First-principles data

| Compound | Space group | Case | Method | Remark | Result |
|---|---|---|---|---|---|
| nickel ruthenium germanide Ni3RuGe2 | Pmc21, No. 26 | - | DFT (r2SCAN) | - | electron occupation of the 3d subshell per nickel atom 8.9; barycentre of the filled part of the Ni 3d band referenced to the Fermi energy -1.93 eV; electron occupation of the 4d subshell per ruthenium atom 7.5; barycentre of the filled part of the Ru 4d band referenced to the Fermi energy -2.53 eV; electron occupation of the 4s subshell per germanium atom 1.4; barycentre of the filled part of the Ge 4s band referenced to the Fermi energy -9.87 eV |
| Mo-Al compound MoAl12 | Im-3, No. 204 | - | DFT (r2SCAN) | - | Vzz(Mo) 0.00 ×10²¹ V/m²; Vzz(Al) -1.99 ×10²¹ V/m²; Al-site field-gradient asymmetry parameter 0.49; absolute value of eQV_zz/h at the aluminum nucleus 7.05 MHz; highest-frequency Al NQR line 2.03 MHz |
| film of rhombohedral Ba3V2O8(0001) on cubic Rb2O(111) | - | - | r²SCAN+rVV10 with HSE06 band edges | - | VBO (film relative to the substrate) -1.41 eV; CBO (film relative to the substrate) 1.18 eV |
| Ba-Rh-In compound BaRh2In5 | Immm, No. 71 | - | DFT (r2SCAN) | - | unscreened plasma energy of the conduction electrons 4.34 eV; minimum principal-axis bare plasma energy ħω_p,min 3.70 eV; ħω of the lowest plasmon 11.48 eV; plasmonic quality factor −ε1/ε2 at 633 nm 0.44; percentage of solar radiation absorbed by an opaque slab 39 %; T_lum (film thickness 10 nm) 33 % |
| SrMnSbO6 | P312 | at 600 K | r²SCAN+U | - | lattice thermal conductivity κL in the a direction 1.7 W m⁻¹ K⁻¹; lattice thermal conductivity along [010] 1.7 W m⁻¹ K⁻¹; lattice thermal conductivity along [001] 1.3 W m⁻¹ K⁻¹ |
| film of hexagonal MoTe2(0001) on trigonal AlPO4(0001) | - | - | r²SCAN+rVV10 with HSE06 band edges | - | VBO (film relative to the substrate) 3.06 eV; CBO (film relative to the substrate) -3.58 eV |
| cesium silver bromide Cs3Ag2Br7 | I4/mmm, No. 139 | - | r²SCAN+rVV10 | - | interband ε2 at 0.5 eV 7.0; interband ε2 at 0.75 eV 8.1; interband ε2 at 1 eV 5.4; interband ε2 at 1.25 eV 5.1; interband ε2 at 1.5 eV 2.1; interband ε2 at 2 eV 1.2 |
| CsInNpCl6 | P312 | - | r²SCAN+rVV10 | - | distance to the convex hull 151 meV per atom; E_coh per atom 3.78 eV/atom; crystallographic density Dx 3.43 g/cm3; formation energy with SOC -1.976 eV/atom |
| Y2Si9B36C | Cm | - | DFT (r2SCAN) | - | distance to the convex hull 0.0 meV per atom; E_coh per atom 6.08 eV/atom; crystallographic density Dx 2.85 g/cm3 |
| ReO3-type scandium trifluoride | - | F monovacancy (V_F), defect formation energy minimized over growth conditions | r²SCAN with HSE06 band edges | - | defect formation energy of the +1 charge state for EF at the valence band edge -5.84 eV; defect formation energy of the 0 charge state for EF at the valence band edge 1.15 eV; defect formation energy of the -1 charge state for EF at the valence band edge 9.37 eV |
| barium palladium phosphide BaPd3P2 | C2/m, No. 12 | - | DFT (r2SCAN) | - | hyperbolic spectral bandwidth Δ(ħω) 0.00 eV; mean interband ε″ (800–2500 nm) 32 |
| Ta-W-Mo compound Ta4W2Mo3 | P-3m1, No. 164 | - | hybrid DFT (HSE06) | - | average DOS within approximately ±0.2 eV of the Fermi level 0.552 states/eV per atom |
| FeAlB | Pmma | - | DFT (r2SCAN) | - | enthalpy of formation -0.14 eV/atom |
| CdSnSTe | Cm, No. 8 | at p = 4.5 GPa | DFT (r2SCAN) | - | volume per atom 24.4 Å³/atom |
| Sc-Fe-Sn compound Sc6FeSn2 | P-62m, No. 189 | - | DFT (r2SCAN) | - | interband ε2 at 0.5 eV 43; interband ε2 at 0.75 eV 40; interband ε2 at 1 eV 38; interband ε2 at 1.25 eV 28; interband ε2 at 1.5 eV 24; interband ε2 at 2 eV 14 |
| neptunium palladium antimonide NpPd2Sb | P63/mcm, No. 193 | - | r²SCAN+rVV10 | the magnetic order is undecided | net magnetization 0.34 μ_B/atom |
| Cs2NaAsCl6 | Fm-3m, No. 225 | - | r²SCAN+D3(BJ) | - | calculated energy band gap 3.36 eV |
| barium zirconium titanium oxide Ba2ZrTiO6 | Fm-3m, No. 225 | - | B3LYP | - | calculated lowest direct bandgap 4.14 eV; crystallographic density Dx 6.05 g/cm3; signed distance to the hull of all other phases (positive above) 13 meV per atom |
| SiGe4C | P3m1 | - | DFT (LDA) | - | lowest Γ-point phonon frequency excluding acoustic modes (imaginary reported as negative) 67.82 cm^-1 |
| Sr7CaMnFe7O24 | R3m, No. 160 | - | r²SCAN+U | - | log-log slope of magnetic moment versus volume 0.32; bulk modulus B 165 GPa |
| chalcopyrite lithium aluminum telluride | - | Te monovacancy (V_Te) | hybrid DFT (HSE06) | further charges may be stable | (2+/0) charge transition level above the VBM 0.95 eV; (2+/0) charge transition level below the CBM 2.13 eV; (0/2-) charge transition level above the VBM 2.65 eV; (0/2-) charge transition level below the CBM 0.43 eV |
| Zr2Mn5B4 | Fmmm | - | DFT (r2SCAN) | - | ρλ product along the least favorable axis 39.7 ×10⁻¹⁶ Ω m² |
| YAg2Zn2 | I4/mmm | - | DFT (r2SCAN) | - | average atomic basin volume of yttrium from Bader analysis 17.3 Å^3; average atomic basin volume of silver from Bader analysis 21.1 Å^3; average atomic basin volume of zinc from Bader analysis 18.2 Å^3 |
| thallium indium bromide TlIn5Br6 | C2/m, No. 12 | - | r²SCAN+rVV10 shifted to the HSE06 gap | - | calculated absorption threshold measured from the band-gap energy 0.02 eV; direct-transition absorption onset at α = 10 × 10⁴ cm⁻¹ 2.74 eV; α_dir(589 nm) 4.6 per μm; ideal solar conversion efficiency of a 0.5 micron thick PV cell without phonon-assisted absorption 27.3 % |